Formula	Symmetry	Case	Functional	Remark	Result	expt.
BeAlCrO4	Pnma	-	r2SCAN+U	-	magnetic moment 0.00 μB per atom	-
Ag$_2$SnSe$_3$	No. 36	-	HSE	-	calculated minimum direct energy gap 0.69 eV; calculated SOC-corrected band gap 0.61 eV; calculated direct band gap with SOC 0.61 eV	Ag2SnSe3 (phase not stated): band gap 0.81 eV (293 K, photoelectric measurements)
MgGaO(BO$_3$)	No. 62	(102) face, terminated by MgGa over MgGaO$_8$	r²SCAN	-	height of occupied surface states above the valence-band maximum (VBM) 0.33 eV; mean tensile surface stress (τ$_{11}$ + τ$_{22}$)/2 0.4 N/m	-
FeCo$_3$	No. 225	-	r²SCAN	-	reflectance dip wavelength 450 nm; dip reflectivity R$_{dip}$ 50 %	-
Nb(S$_2$)(P$_2$S$_6$)	No. 64	-	r2SCAN+rVV10	-	ratio of bulk to shear moduli (K/G) 1.41; longitudinal acoustic velocity 3.51 km/s; transverse acoustic velocity 2.11 km/s; mean sound velocity v$_m$ 2.34 km/s; T$_{Debye}$ 236 K; minimum lattice thermal conductivity κ$_{min}$ 0.50 W/m-K	-
MnFeBO₄	Pnma, No. 62	-	r2SCAN+U	-	energy by which FM order is favored over the best competing order -107 meV per magnetic atom	-
Cu$_2$Al$_2$TeSe$_3$	No. 5	conduction electrons	r2SCAN + SOC	-	thermopower at 900 K for a doping level of 1e+18 cm⁻³ -419 μV K⁻¹; thermopower at 900 K for a doping level of 1e+19 cm⁻³ -230 μV K⁻¹; thermopower at 900 K for a doping level of 1e+20 cm⁻³ -97 μV K⁻¹	-
Fr$_2$CsK$_3$Br$_6$	No. 12	-	r²SCAN	-	mean Fr–neighbor distance (6 nearest neighbors) 3.674 Å; mean Cs–neighbor distance (6 nearest neighbors) 3.636 Å	-
Ba2Zn4SnSi3	P4mm	-	r²SCAN	-	K$_0$ 61 GPa	-
Pt5Cu6Zn	Immm	-	r²SCAN	-	calculated SOC-corrected band gap 0.00 eV	-
LuRh$_2$(110)/CdZnTe$_2$(100) [zincblende (110)]	-	-	r2SCAN+rVV10	-	shortest nearest-neighbor distance across the interface 2.45 Å; interface dipole potential -0.14 eV	-
HgZn$_5$S$_6$	No. 156	-	Stillinger-Weber (force field)	without LO-TO splitting	highest optical phonon frequency at Γ 465 cm⁻¹	-
BaZr$_3$N$_4$	No. 194	-	r²SCAN	-	reflectance dip wavelength 530 nm; dip reflectivity R$_{dip}$ 7 %	-
Sr2Au2SSeF2	P4mm	-	GGA-PBEsol	doubtful: the gap is so narrow that the bands may be inverted	CBM effective mass 0.18 m_e	-
MgSi$_{10}$N$_{14}$	No. 11	-	r²SCAN	-	mean atomic volume 11.1 Å3/atom	-
HfZrRhCu	No. 216	-	r²SCAN	-	ω$_p$ 4.80 eV; Fermi velocity v$_F$ (rms) 4.29 ×10⁵ m/s; interconnect figure of merit ρλ 9.54 ×10⁻¹⁶ Ω m²	-
CaAu2Ga5	C2/m	-	r²SCAN	-	Ca 3d contribution to N(E$_F$) in states per eV per Ca atom 0.21; Au 5d contribution to N(E$_F$) in states per eV per Au atom 0.10; Ga 4s contribution to N(E$_F$) in states per eV per Ga atom 0.11; Ga 4p contribution to N(E$_F$) in states per eV per Ga atom 0.29	-
Ti$_5$Ru$_4$Zn	No. 123	-	r²SCAN	-	G 105 GPa; Young modulus 269 GPa; Poisson's ratio ν 0.28; mass density 8.08 g cm⁻³; K 200 GPa; A$_U$ 0.13	-
NaTlLaCl$_5$	No. 15	-	r2SCAN+rVV10	-	E$_{hull}$ 125 meV atom⁻¹; E$_{coh}$ 3.95 eV per atom; mass density 3.55 g cm⁻³; ΔE$_f$ with SOC -2.140 eV per atom	-
HoCuPb	No. 194	-	HSE	4f levels left out	calculated band gap E$_g$ 0.00 eV	-
Cu2CdSn3S8	R-3m	-	Boltzmann equation in r2SCAN	-	wave-like tunneling fraction of the lattice thermal conductivity at 300 K from the Boltzmann transport equation with r2SCAN 4.90 %; r2SCAN anisotropy ratio (max/min) of the lattice thermal conductivity κ$_L$ at 300 K 3.34; κ$_{lat}$ along the lowest-conductivity axis (T = 300 K, r²SCAN) 1.51 W/m-K; average frequency-normalised phonon broadening at 300 K at the r2SCAN level 2.7 %; κ$_l$,avg (300 K, phonon BTE, r2SCAN) 3.87 W/m-K	-
NaCaSiO$_3$(OH)	No. 4	H vacancy	HSE	-	E(+/0) - E$_{VBM}$ 1.24 eV; E$_{CBM}$ - E(+/0) 5.05 eV; E(0/-) - E$_{VBM}$ 1.37 eV; E$_{CBM}$ - E(0/-) 4.93 eV	-
Pt$_7$InGe$_2$	No. 139	-	r²SCAN	-	per-atom electron population of the occupied Pt(5d) states 9.0; mean energy of the filled platinum 5d states measured from the Fermi level -3.42 eV; per-atom electron population of the occupied In(5s) states 1.1; mean energy of the filled indium 5s states measured from the Fermi level -6.82 eV; per-atom electron population of the occupied In(5p) states 2.1; mean energy of the filled indium 5p states measured from the Fermi level -4.60 eV	-
SrTeO3	C2	-	r2SCAN + SOC	-	spin-orbit-induced spin splitting in the valence band 1 meV; conduction-electron spin splitting 5 meV	-
SbSe$_2$	No. 8	-	r2SCAN+rVV10 shifted to the HSE06 gap	-	calculated offset of the absorption onset above the band gap 0.41 eV; direct absorption onset at α = 10 μm⁻¹ 1.63 eV; α$_{direct}$ at λ = 589 nm 31 per μm; limiting efficiency of a 0.5-micrometre-thick solar cell based on the direct absorption spectrum 22.7 %	-
SiTe	No. 160	-	r2SCAN+D4	-	magnetic moment 0.00 μB per atom	-
KHg2InS4	I222	-	r2SCAN+rVV10	-	K 23.0 GPa	-
Sc$_5$HfN$_4$	No. 12	-	r²SCAN	-	formation energy from the elements -1.69 eV per atom	-
Fm-3m Ir(110) on I-42d CuGaSe2(110)	-	-	r2SCAN+rVV10	-	shortest nearest-neighbor distance across the interface 2.37 Å; interface dipole potential 0.233 eV	-
full-Heusler TaFe$_2$Al	-	16 GPa	LC-ωPBE	-	calculated band gap E$_g$ 6.42 eV	-
L12 Ni$_3$Al	-	-	optB86b-vdW	-	longitudinal sound speed 6.43 km/s; transverse sound velocity v$_t$ 3.46 km/s; T$_{Debye}$ 506 K	Debye temperature 360 K (X-ray diffraction)
YSbO$_3$	No. 160	-	r²SCAN	-	ratio of bulk to shear moduli (K/G) 2.86; longitudinal acoustic velocity 4.64 km/s; transverse acoustic velocity 2.27 km/s; mean sound velocity v$_m$ 2.55 km/s; T$_{Debye}$ 291 K; minimum lattice thermal conductivity κ$_{min}$ 0.75 W/m-K	-